Simulation summary

- BaLa4Ti4O15 (#158): r2SCAN meta-GGA volume of the conventional unit cell (48 atoms) 608.6 Å³
- ZrMoGe2Si2 (#38): PET-OMAD-S (machine-learned potential) volume of the conventional unit cell (Z = 2) 185.0 Å³, volume per atom 15.41 Å³